Simulation summary

Rh2MoO6 [#136], holes
functional: HSE06+SOC
thermopower S with 1e+18 carriers/cm³ at 900 K: -175 uV/K
thermopower S with 1e+19 carriers/cm³ at 900 K: 39 uV/K
thermopower S with 1e+20 carriers/cm³ at 900 K: 401 uV/K
thermopower S with 1e+21 carriers/cm³ at 900 K: 227 uV/K

ZnIn2SnO6 [#146], electrons
functional: HSE06+SOC
thermopower S with 1e+18 carriers/cm³ at 900 K: -445 uV/K
thermopower S with 1e+19 carriers/cm³ at 900 K: -251 uV/K
thermopower S with 1e+20 carriers/cm³ at 900 K: -93 uV/K

Mg3ZnO4 [#47], electrons
functional: HSE06+SOC
thermopower S with 1e+18 carriers/cm³ at 900 K: -495 uV/K
thermopower S with 1e+19 carriers/cm³ at 900 K: -299 uV/K
thermopower S with 1e+20 carriers/cm³ at 900 K: -126 uV/K

Cu3N [Pm-3m], holes
functional: r²SCAN+SOC
remark: The undoped crystal's own electrons and holes change the coefficient by 10 μV/K or more up to 10¹⁸ per cm³ at 300 K, up to 10²⁰ at 600 K and up to 10²⁰ at 900 K, and the second set's often at heavier doping and lower temperature too. Those values, of which some even have their sign reversed, hang on the gap, and on giving electrons and holes the same relaxation time. r2SCAN usually makes a gap too narrow. HSE06 gives these bands a gap of 0.76 eV
thermopower S with 1e+18 carriers/cm³ at 900 K: -147 uV/K
thermopower S with 1e+19 carriers/cm³ at 900 K: -132 uV/K
thermopower S with 1e+20 carriers/cm³ at 900 K: 66 uV/K
thermopower S with 1e+21 carriers/cm³ at 900 K: 150 uV/K

Li3SbO4 [P2/c], electrons
functional: HSE06+SOC
thermopower S with 1e+18 carriers/cm³ at 900 K: -566 uV/K
thermopower S with 1e+19 carriers/cm³ at 900 K: -369 uV/K
thermopower S with 1e+20 carriers/cm³ at 900 K: -183 uV/K

half-Heusler TaRhSn, electrons
functional: r²SCAN+SOC
remark: The undoped crystal's own electrons and holes change the coefficient by 10 μV/K or more up to 10¹⁸ per cm³ at 900 K, and the second set's often at heavier doping and lower temperature too. Those values hang on the gap, and on giving electrons and holes the same relaxation time. HSE06 gives these bands a gap of 1.45 eV
thermopower S with 1e+18 carriers/cm³ at 900 K: -583 uV/K
thermopower S with 1e+19 carriers/cm³ at 900 K: -421 uV/K
thermopower S with 1e+20 carriers/cm³ at 900 K: -233 uV/K
thermopower S with 1e+21 carriers/cm³ at 900 K: -107 uV/K

InGeSe [#166], holes
functional: HSE06+SOC
thermopower S with 1e+18 carriers/cm³ at 900 K: 478 uV/K
thermopower S with 1e+19 carriers/cm³ at 900 K: 338 uV/K
thermopower S with 1e+20 carriers/cm³ at 900 K: 160 uV/K

GaAl3Sb4 [#215], holes
functional: r²SCAN+SOC
remark: The undoped crystal's own electrons and holes change the coefficient by 10 μV/K or more up to 10¹⁸ per cm³ at 900 K, and the second set's often at heavier doping and lower temperature too. Those values hang on the gap, and on giving electrons and holes the same relaxation time. r2SCAN usually makes a gap too narrow. HSE06 gives these bands a gap of 0.90 eV
thermopower S with 1e+18 carriers/cm³ at 900 K: 224 uV/K
thermopower S with 1e+19 carriers/cm³ at 900 K: 382 uV/K
thermopower S with 1e+20 carriers/cm³ at 900 K: 206 uV/K
thermopower S with 1e+21 carriers/cm³ at 900 K: 85 uV/K